Formula  Symmetry  Functional  Result
MoS$_{3}$ (molybdenum trisulfide)  P$\bar{1}$, no. 2  r2SCAN+rVV10  conventional cell volume (16 atoms) 335.7 Å³; volume per atom 20.98 Å³
Cd1 S3 Zn2  I$\bar{4}$m2, no. 119  PET-MAD-S 1.6+D3(BJ) (machine-learned potential)  unit-cell volume 252.3 Å³; number of atoms in the cell 12
In4 S1 Sb4 Zn1  R3m, no. 160  hybrid DFT (HSE06)  unit cell volume (hexagonal axes, 30 atoms) 971.7 Å³
Br1 Cu1 Se3  Pmna, no. 53  LAK  unit cell volume 558.2 Å³; number of atoms in the cell 20
Ca1 Ge1 Pt1 Si2  Fmm2, no. 42  DFT (r2SCAN)  volume of the conventional unit cell 367.0 Å³; number of formula units Z 4
As2 Pd1 Y1  P4/nmm, no. 129  DFT (r2SCAN)  unit-cell volume 157.1 Å³; number of formula units Z 2; volume per atom 19.64 Å³
KVF$_{3}$ (potassium vanadium trifluoride)  C222$_{1}$, no. 20  r2SCAN+rVV10  volume of the conventional unit cell (Z = 8) 563.6 Å³
C6 K2 Ta1 Zr1  Fm$\bar{3}$m, no. 225  DFT-LDA  unit cell volume 631.8 Å³; number of atoms in the cell 40